DFT (r2SCAN) run on NOSc4 (No. 74) finished: minimum Sc–N interatomic distance = 2.21 Å, minimum Sc–O interatomic distance = 2.24 Å
DFT (r2SCAN) run on C2InNb4S (No. 187) finished: minimum Nb–C interatomic distance = 2.18 Å, minimum Nb–S interatomic distance = 2.59 Å, minimum Nb–In interatomic distance = 3.05 Å
r2SCAN+rVV10 run on Br4F2HfRb2 (No. 12) finished: minimum Hf–F interatomic distance = 1.97 Å, minimum Hf–Br interatomic distance = 2.63 Å, minimum Rb–F interatomic distance = 2.86 Å
r2SCAN+U run on CoLa4Mn3O12 (No. 2) finished: minimum Mn–O interatomic distance = 1.92 Å, minimum Co–O interatomic distance = 2.06 Å, minimum La–O interatomic distance = 2.41 Å
DFT (r2SCAN) run on SrIr4Ga6 (P-6m2) finished: minimum Ir–Ga interatomic distance = 2.55 Å, minimum Sr–Ga interatomic distance = 3.16 Å
r2SCAN+rVV10 run on AcCl4Li (No. 88) finished: minimum Li–Cl interatomic distance = 2.38 Å, minimum Ac–Cl interatomic distance = 2.96 Å
DFT (r2SCAN) run on H4Na2Ni (No. 139) finished: minimum Ni–H interatomic distance = 1.51 Å, minimum Na–H interatomic distance = 2.42 Å
r2SCAN+rVV10 run on C5H4N2O5Pb (No. 14) finished: minimum O–H interatomic distance = 0.98 Å, minimum N–H interatomic distance = 1.03 Å, minimum C–H interatomic distance = 1.09 Å, minimum C–O interatomic distance = 1.25 Å, minimum C–N interatomic distance = 1.33 Å, minimum C–C interatomic distance = 1.39 Å